Computed values

r²SCAN run on IrPdAl2 [P4/mmm] finished: density of states at the Fermi energy = 0.21 per eV per atom
r²SCAN run on Sc2CoNiGa [Imm2] finished: density of states at the Fermi energy = 0.62 per eV per atom
r²SCAN run on Cr2P [P-62m] finished: density of states at the Fermi energy = 0.59 per eV per atom
r²SCAN run on Ba4PdPt3 [Pmm2] finished: density of states at the Fermi energy = 0.083 per eV per atom
r²SCAN run on Ta2CuSi [Amm2] finished: density of states at the Fermi energy = 0.39 per eV per atom
r²SCAN run on YIr3Zn2 [P6/mmm] finished: density of states at the Fermi energy = 0.77 per eV per atom
r²SCAN run on InGa3 [P63/mmc] finished: density of states at the Fermi energy = 0.42 per eV per atom
r²SCAN run on V2CrNi6 [C2/m] finished: density of states at the Fermi energy = 0.84 per eV per atom
r²SCAN+rVV10 run on Bi4Se2S [R-3m] finished: density of states at the Fermi energy = 0.076 per eV per atom
r²SCAN run on Ta4Cr3Mn [P4/mmm] finished: density of states at the Fermi energy = 0.66 per eV per atom
r²SCAN run on CaLa8Ir4 [C2/m] finished: density of states at the Fermi energy = 0.78 per eV per atom
r²SCAN run on NbVSi [Pnma] finished: density of states at the Fermi energy = 0.38 per eV per atom
r²SCAN run on TiNbPt14 [P4/mmm] finished: density of states at the Fermi energy = 0.89 per eV per atom
r²SCAN run on ZrPd2Au [Pmmn] finished: density of states at the Fermi energy = 0.39 per eV per atom
r²SCAN run on BaSr2CaNi [P4/mmm] finished: density of states at the Fermi energy = 0.68 per eV per atom
r²SCAN run on ZnGa3Sn [P21/m] finished: density of states at the Fermi energy = 0.33 per eV per atom
r²SCAN run on VCrPd6 [P4/mmm] finished: density of states at the Fermi energy = 1.00 per eV per atom
r²SCAN run on CaCo2SiB [I4mm] finished: density of states at the Fermi energy = 0.42 per eV per atom
r²SCAN run on Cu4InAl [F-43m] finished: density of states at the Fermi energy = 0.22 per eV per atom
r²SCAN run on V10Si6P [P-31m] finished: density of states at the Fermi energy = 0.63 per eV per atom
r²SCAN run on La2Sc2Pt2O [I4/mmm] finished: density of states at the Fermi energy = 0.64 per eV per atom
r²SCAN run on NbCrGe [P-62m] finished: density of states at the Fermi energy = 0.76 per eV per atom
r²SCAN run on NiRhZnGe [I-4m2] finished: density of states at the Fermi energy = 0.35 per eV per atom
r²SCAN run on Ca3Mg7In4 [C2/m] finished: density of states at the Fermi energy = 0.42 per eV per atom
r²SCAN run on Y4NiRh3 [Pmmm] finished: density of states at the Fermi energy = 0.54 per eV per atom
r²SCAN run on RhZn2In [I-4m2] finished: density of states at the Fermi energy = 0.28 per eV per atom
r²SCAN run on PtAg3Au4 [I4/mmm] finished: density of states at the Fermi energy = 0.28 per eV per atom
r²SCAN run on Ti6NbRh5 [Immm] finished: density of states at the Fermi energy = 0.59 per eV per atom
r²SCAN run on ScTi2Cu4 [I4/mmm] finished: density of states at the Fermi energy = 0.53 per eV per atom
r²SCAN run on CrNi15Ge4 [P4/mmm] finished: density of states at the Fermi energy = 0.58 per eV per atom
r²SCAN run on ScTaNb2C4 [P2/m] finished: density of states at the Fermi energy = 0.29 per eV per atom
r²SCAN run on YbSe2 [P4/nmm] finished: density of states at the Fermi energy = 1.48 per eV per atom